Ba2Pt4CuSn3 (space group P-4m2, No. 115)
functional: r2SCAN
quadrupole coupling size (Cu): 6.39 MHz
highest NQR line (Cu): 3.19 MHz

barium manganese tantalate (space group P-3m1, No. 164), temp. 300 K
functional: r2SCAN+U
lattice thermal conductivity within one 100 nm grain (a): 3.6 W/(m K)
lattice thermal conductivity within one 100 nm grain (b): 3.6 W/(m K)
lattice thermal conductivity within one 100 nm grain (c): 2.9 W/(m K)

La4AsTe2S (space group P2/m, No. 10)
functional: r2SCAN+rVV10
mean interband ε2 from 800 to 2500 nm: 16

MnFeSe2I (space group P2_1/m, No. 11)
functional: r2SCAN+rVV10
density: 5.27 g/cm³
energy above competing phases: 75 meV/atom
cohesive energy: 3.60 eV/atom
states at Fermi level: 0.33 per eV per atom